* tetragonal SiO2 (silica) (No. 122), conduction electrons: r²SCAN+SOC S (900 K, doping 1e+18 cm⁻³) -560 μV K⁻¹, S (900 K, doping 1e+19 cm⁻³) -362 μV K⁻¹, S (900 K, doping 1e+20 cm⁻³) -176 μV K⁻¹
* triclinic C15H7FO2 (No. 2): r²SCAN+rVV10 band gap pressure coefficient -50.7 meV/GPa, calculated band gap volume deformation potential 0.65 eV, calculated V(∂Eg^dir/∂V) 0.76 eV, incompressibility K 12.7 GPa
* tetragonal TbCoGa5 (No. 123): r2SCAN reflectance (λ = 450 nm) 61 %, reflectance (λ = 550 nm) 53 %, reflectance (λ = 633 nm) 51 %, reflectance (λ = 650 nm) 52 %
* orthorhombic IrSe2 (iridium diselenide) (No. 62): r2SCAN unscreened plasma frequency 2.19 eV, Fermi-surface rms average of vF 3.83 ×10⁵ m/s, interconnect figure of merit ρλ 43.1 ×10⁻¹⁶ Ω m², lowest free-carrier plasma energy 0.86 eV, maximum Drude plasma frequency 3.00 eV, product of resistivity and electron mean free path along the most favourable axis 24.3 ×10⁻¹⁶ Ω m²